Compound, Space group, Case, experiment, Method, Remark, Result
In2Sn intermetallic, "Fm-3m, cubic", -, -, r2SCAN, -, g(EF) 0.22 per eV per atom
ordered GaSb0.75As0.25(210) surface, "P-43m, cubic", "top layer Ga, then 2 Sb, from the bulk band edges", -, HSE06, -, surface electron affinity 4.19 eV
Ba2Cd(BO3)2, C2/m, -, -, r2SCAN, -, CBM effective mass 0.48 mₑ
Sr6Bi3O2 (strontium bismuth oxide), "I4/mmm, tetragonal", -, -, r2SCAN+rVV10, -, average volume of strontium atoms by Bader partitioning 20.5 Å^3; average volume of bismuth atoms by Bader partitioning 58.9 Å^3; average volume of oxygen atoms by Bader partitioning 19.0 Å^3
BiAs2S4, "P1, triclinic", -, -, r2SCAN+rVV10, -, As–S nearest-neighbor distance 2.19 angstrom; Bi–S nearest-neighbor distance 2.60 angstrom
Ni6Cu2Al intermetallic, "P4_2/mnm, tetragonal", -, -, r2SCAN, -, resistivity–mean free path product along the worst axis 10.1 ×10⁻¹⁶ Ω m²; transport spin polarisation 59 %
Hf2Rh3Pt3 intermetallic, "Pmmm, orthorhombic", -, -, r2SCAN, -, C11 381 GPa; C12 184 GPa; C13 182 GPa; C22 382 GPa; C23 182 GPa; C33 378 GPa
GdMnSi (gadolinium manganese silicide), "P4/nmm, tetragonal", +1% equibiaxial strain in (100), -, PET-OMat-S (machine-learned potential), -, energy relative to the unstrained structure 1.333 meV/atom; mean in-plane stress σ∥ (positive = tensile) 1.105 GPa
ordered In0.25Al0.75P0.25As0.75, "Pmm2, orthorhombic", -3% axial strain in the [010] direction, -, r2SCAN, -, wavenumber of the lowest-lying optical phonon at the Brillouin zone centre (negative if imaginary) 59.92 cm^-1; mean electronic dielectric constant ε∞ 8.677; directionally averaged long-wavelength refractive index 2.946
Rh2Sn3Pb intermetallic, "Fmm2, orthorhombic", -, -, PET-OMat-S (machine-learned potential), -, ΔHf -0.31 eV atom⁻¹
K2PaF6 (potassium protactinium fluoride), "P-62m, hexagonal", -, -, HSE06, -, maximum magnitude of the atomic-sphere moment μ(Pa) 0.82 μ_B
ReIr3, P63/mmc, -, -, r2SCAN, -, g(EF) 0.85 per eV per atom
LuMgHf2N4 (lutetium magnesium hafnium nitride), "Imma, orthorhombic", "wavelength: 633, thickness: 10", -, PBEsol, -, "lowest plasma energy Ep over electric-field directions 4.74 eV; plasma frequency anisotropy ωp,mid/ωp,max along the principal axes 0.97; width of the transparency window above the lowest plasmon 0.81 eV; optical reflectivity at a wavelength of 633 nm 4 %; −Re(ε)/Im(ε) at a wavelength of 633 nm 0.00; CIE L* 42"
CaNiTi2O6 (calcium nickel titanium oxide), "C2/c, monoclinic", -, -, r2SCAN+U, -, average volume of calcium atoms by Bader partitioning 12.5 Å^3; average volume of nickel atoms by Bader partitioning 8.8 Å^3; average volume of titanium atoms by Bader partitioning 7.4 Å^3; average volume of oxygen atoms by Bader partitioning 14.0 Å^3
n = 2 Ruddlesden–Popper Sr3Ti2O7, -, -1.5% equibiaxial strain in (110), "unstrained Sr3Ti2O7 (layered perovskite, I4/mmm): band gap 3.2 eV", PBEsol, -, calculated bandgap 1.87 eV
Mg3Ir4Al7 intermetallic, "C2/m, monoclinic", -, -, r2SCAN, -, ΔHf -0.66 eV atom⁻¹
TiPd2, I4/mmm, "-3% uniaxial strain along [001], other dimensions held", -, SOGGA11, without LO-TO splitting, ω_max(Γ) 209 cm^-1
Fm-3m ErSb(100) on Pnnm In4Se3(010), -, -, -, r2SCAN+rVV10 with HSE06 band edges, this method failed a lab check: a barrier's change between two metals on one substrate; 4f levels left out, ΦBn 0.15 eV; ΦBp 0.47 eV
CaZn2Ga2, I4/mmm, -, -, r2SCAN, -, reflectance (λ = 450 nm) 54 %; reflectance (λ = 550 nm) 50 %; reflectance (λ = 633 nm) 45 %; reflectance (λ = 650 nm) 45 %
InRhF6, R-3, -, -, HSE06, -, calculated minimum direct energy gap 4.00 eV; calculated band gap with SOC 3.95 eV
Pr2Co2Al intermetallic, "C2/c, monoclinic", -, -, r2SCAN, -, paramagnetic Curie temperature θp with 4f moments omitted 224 K
TiNb5Pt2, P-4m2, -, -, r2SCAN, -, shear modulus 93.5 GPa; Young's modulus E 244 GPa; Poisson's ratio σ 0.31; density 11 g/cc; K 211 GPa; universal elastic anisotropy index 0.47
La2YLuO6 (lanthanum yttrium lutetium oxide), "P-6m2, hexagonal", -, -, HSE06, -, hole effective mass (harmonic mean over directions) 1.591 mₑ; mixing energy relative to LaYO3 and LaLuO3 in the P-6m2 structure 0.788 meV/atom
SrCa2MoN4 (strontium calcium molybdenum nitride), "Pbca, orthorhombic", -, -, r2SCAN+SOC, -, VB spin splitting 0.00 meV; k-linear spin-splitting coefficient of the valence band 0.00 eV Å; CB spin splitting 0.00 meV; k-linear conduction-band spin-splitting coefficient 0.00 eV Å